First-principles data

Compound  Symmetry  Case  Method  Remark  Result
YNiB2  Amm2  at 2 GPa  MACE-MPA-0 (machine-learned potential)  -  lowest optical phonon at the zone centre (negative if imaginary) 139.1 cm⁻¹
Tl2Nb2O7  Ima2  -  SCAN  -  net magnetic moment 0.00 μB/atom
Y2Pd6As3  P-62m  -  r2SCAN  -  absorption of a small sphere in water (400 to 700 nm) 19 μm²/μm³; absorption of a small sphere in water (700 to 1350 nm) 5.5 μm²/μm³
a-Ti33Zr67  -  -  r2SCAN  a learned potential made the glass; some cells are partly ordered  Kubo-Greenwood resistivity at 300 K 154 μΩ cm
CuZn2AlSe4  I-42m  carriers: electrons  PBEsol, with HSE06's band energies  -  electron mobility from full matrix elements, along the best axis 860 cm²/(V s); electron mobility in the basal plane, where the crystal is tetragonal, trigonal or hexagonal 860 cm²/(V s); electron mobility along c 850 cm²/(V s); weighted electron mobility, the mobility times the density-of-states mass to the power 3/2 49 cm²/(V s); momentum relaxation time of electrons 77 fs; size of the Seebeck coefficient with 10¹⁸ electrons per cm³, by that model 220 μV/K
BaGdCo2O5  P4/mmm  -  r2SCAN  -  mean spins with what they induce (Gd) 6.98 μB; mean spins with what they induce (Co) 2.61 μB
fluorite-type PtSn2  -  -  TPSS  doubtful  density of states within about 0.4 eV of the Fermi level 0.427 states/eV per atom
chalcopyrite GaAlAs2  I-42d  -  r2SCAN  -  electrons per atom (filled shells, Ga 4s) 1.1; band centre from the valence band top (filled shells, Ga 4s) -6.79 eV; electrons per atom (filled shells, Ga 4p) 1.8; electrons per atom (filled shells, Al 3p) 1.7; electrons per atom (filled shells, As 4s) 1.4; band centre from the valence band top (filled shells, As 4s) -10.86 eV
WCrSi2  P4mm  -  r2SCAN  -  states at the Fermi level 0.28 per eV per atom
Ni2AsSe2  -  sheet, two layers, turned 180°, Se over As  HSE06+D3(BJ)  -  work function 5.49 eV
Mn7Fe9  Pm-3m  -  PBEsol+DMFT  -  largest lasting moment of a d shell in the paramagnet 1.962 μB; largest instantaneous moment of a d shell 2.682 μB
CaSeO4  I41/amd  -  r2SCAN  -  mean Bader basin volume (Ca) 11.5 Å³; mean Bader basin volume (Se) 8.0 Å³; mean Bader basin volume (O) 15.7 Å³
substitutional C on the Ge site at the NiGe(101)/Ge(111) interface  -  areal density 1.79 × 10¹⁴ cm⁻²  r2SCAN  another sort of site lies lower; a lone dopant may differ; an idealized interface; this method failed its lab check  segregation energy (from the interior of Ge) -0.58 eV; segregation energy (from the interior of NiGe) -0.69 eV; partition energy (inside NiGe less inside Ge) 0.11 eV
ZnMo2O7  C2  -  r2SCAN  -  density 4.82 g/cm³; energy above competing phases 102 meV/atom; cohesive energy 5.18 eV/atom
Y3Mg3PdCuAu  P-6  -  r2SCAN  -  mean Bader basin volume (Y) 17.5 Å³; mean Bader basin volume (Mg) 8.7 Å³; mean Bader basin volume (Pd) 38.2 Å³; mean Bader basin volume (Cu) 39.8 Å³; mean Bader basin volume (Au) 40.1 Å³
Ba3HfZrTiO9  P3m1  -1% (0001) biaxial strain  PBEsol  -  energy relative to the unstrained cell 2.919 meV/atom; mean in-plane stress, positive in tension -3.431 GPa